At the AM05 level, rhombohedral BaTi2HfO6 (No. 155) (remark: another spin order may be lower) shows a total spin moment per formula unit of 1.57 μB.

At the DFT (r2SCAN) level, tetragonal Cr3GaN (No. 115) shows a total spin moment per formula unit of 0.00 μB.

According to DFT (r2SCAN), orthorhombic Li2AuSCl (No. 62) has a total spin moment per formula unit of 0.00 μB.

At the DD-RSH-CAM level, Mg2MnI6 (P-31m) (remark: other calculations of this phase find no net moment) shows a total spin moment per formula unit of 5.00 μB.

At the DFT (r2SCAN) level, tetragonal KNaGdNbO5 (No. 129) shows a total spin moment per formula unit of 7.00 μB.

At the DFT (PBE) level, Cs3Rb3Br4Cl2 (C2/m) shows a total spin moment per formula unit of 0.00 μB.

According to EV93, rhombohedral FeCuAs2O6 (No. 146) (remark: another spin order may be lower) has a total spin moment per formula unit of 3.00 μB.

At the DFT (PBE) level, orthorhombic lanthanum chromium triantimonide (LaCrSb3) (No. 57) (remark: other calculations of this phase find no net moment) shows a total spin moment per formula unit of 2.38 μB.